r2SCAN gives hexagonal SrAuAl (space group P63/mmc, #194) a ρλ figure of merit along the worst transport axis of 13.8 ×10⁻¹⁶ Ω m². r2SCAN gives monoclinic MgMnAu6 (space group C2/m, #12) a ρλ figure of merit along the worst transport axis of 16.0 ×10⁻¹⁶ Ω m². r2SCAN gives monoclinic Ni2RhIr3 (space group C2/c, #15) a ρλ figure of merit along the worst transport axis of 13.6 ×10⁻¹⁶ Ω m² and a spin polarization of the current of -15 %. r2SCAN gives trigonal Sc2CH2 (space group P-3m1, #164) a ρλ figure of merit along the worst transport axis of 64.9 ×10⁻¹⁶ Ω m². r2SCAN predicts that tetragonal SrRh2SnAs (space group P4/nmm, #129) has a ρλ figure of merit along the worst transport axis of 26.0 ×10⁻¹⁶ Ω m². r2SCAN gives tetragonal Ba2MgZn3Ga4 (space group P-4m2, #115) a ρλ figure of merit along the worst transport axis of 20.5 ×10⁻¹⁶ Ω m². r2SCAN predicts that monoclinic Li3Cd2PtO6 (space group C2/m, #12) has a ρλ figure of merit along the worst transport axis of 66.3 ×10⁻¹⁶ Ω m² and a spin polarization of the current of -98 %. r2SCAN predicts that hexagonal Hf3Ir3GaGe2 (space group P-62m, #189) has a ρλ figure of merit along the worst transport axis of 50.9 ×10⁻¹⁶ Ω m². r2SCAN gives orthorhombic CoRu3 (space group Pmmn, #59) a ρλ figure of merit along the worst transport axis of 15.6 ×10⁻¹⁶ Ω m². r2SCAN gives tetragonal Sr2Pt4AgSi3 (space group P-4m2, #115) a ρλ figure of merit along the worst transport axis of 29.7 ×10⁻¹⁶ Ω m². r2SCAN predicts that tetragonal Nb4RhPt3 (space group P4/mmm, #123) has a ρλ figure of merit along the worst transport axis of 13.9 ×10⁻¹⁶ Ω m². r2SCAN gives monoclinic Ca5YS6 (space group C2/m, #12) a ρλ figure of merit along the worst transport axis of 38.6 ×10⁻¹⁶ Ω m². r2SCAN predicts that Ti4MnPd15 (space group P4/mmm) has a ρλ figure of merit along the worst transport axis of 48.6 ×10⁻¹⁶ Ω m² and a spin polarization of the current of 10 %. r2SCAN predicts that triclinic Au6GaGe (space group P-1, #2) has a ρλ figure of merit along the worst transport axis of 15.9 ×10⁻¹⁶ Ω m². r2SCAN gives orthorhombic Sr6AgZn5 (space group Cmmm, #65) a ρλ figure of merit along the worst transport axis of 19.8 ×10⁻¹⁶ Ω m². r2SCAN gives Ba5Si (space group C2/m) a ρλ figure of merit along the worst transport axis of 126 ×10⁻¹⁶ Ω m². r2SCAN gives orthorhombic ZnTi6N4 (space group Cmcm, #63) a ρλ figure of merit along the worst transport axis of 29.7 ×10⁻¹⁶ Ω m². r2SCAN predicts that orthorhombic Ba2Ga5Ge3 (space group Ibam, #72) has a ρλ figure of merit along the worst transport axis of 92.7 ×10⁻¹⁶ Ω m². r2SCAN gives tetragonal MgNi2Al3 (space group P4/mmm, #123) a ρλ figure of merit along the worst transport axis of 15.8 ×10⁻¹⁶ Ω m². r2SCAN gives orthorhombic Mn2Ni2GeSi (space group Pmc21, #26) a ρλ figure of merit along the worst transport axis of 26.7 ×10⁻¹⁶ Ω m² and a spin polarization of the current of 75 %. r2SCAN predicts that rhombohedral Sc4PdZn2In (space group R-3m, #166) has a ρλ figure of merit along the worst transport axis of 16.6 ×10⁻¹⁶ Ω m². r2SCAN predicts that MnRhSn (space group P63/mmc) has a ρλ figure of merit along the worst transport axis of 12.2 ×10⁻¹⁶ Ω m² and a spin polarization of the current of 24 %. r2SCAN gives hexagonal SrZrZn4 (space group P6/mmm, #191) a ρλ figure of merit along the worst transport axis of 47.5 ×10⁻¹⁶ Ω m². r2SCAN predicts that NbMnIr2 (space group P4/mmm) has a ρλ figure of merit along the worst transport axis of 15.3 ×10⁻¹⁶ Ω m². r2SCAN+U gives orthorhombic MnNpO4 (space group Cmmm, #65) a ρλ figure of merit along the worst transport axis of 130 ×10⁻¹⁶ Ω m² and a spin polarization of the current of 100 %. r2SCAN gives Ba6Pd2AgAu (space group R3) a ρλ figure of merit along the worst transport axis of 63.1 ×10⁻¹⁶ Ω m². r2SCAN predicts that tetragonal Ba2AgZn4Si3 (space group P-4m2, #115) has a ρλ figure of merit along the worst transport axis of 43.0 ×10⁻¹⁶ Ω m². r2SCAN gives YMg2Ag3 (space group P4/mmm) a ρλ figure of merit along the worst transport axis of 13.7 ×10⁻¹⁶ Ω m². r2SCAN gives tetragonal Sr10Si6F (space group I-42m, #121) a ρλ figure of merit along the worst transport axis of 531 ×10⁻¹⁶ Ω m² and a spin polarization of the current of -39 %. r2SCAN gives tetragonal EuAu2Al2 (space group P4/nmm, #129) a ρλ figure of merit along the worst transport axis of 25.0 ×10⁻¹⁶ Ω m². r2SCAN gives orthorhombic Hf3NbGa2 (space group Cmmm, #65) a ρλ figure of merit along the worst transport axis of 21.3 ×10⁻¹⁶ Ω m². r2SCAN predicts that orthorhombic NbVNiPt (space group Pmmm, #47) has a ρλ figure of merit along the worst transport axis of 8.71 ×10⁻¹⁶ Ω m².